DFT results

| Crystal | Symmetry | Functional | Volume of the conventional unit cell [Å³] | Number of atoms in the cell |
|---|---|---|---|---|
| orthorhombic TiVSi2 | Pmmm, orthorhombic | DFT (LDA) | 52.20 | 4 |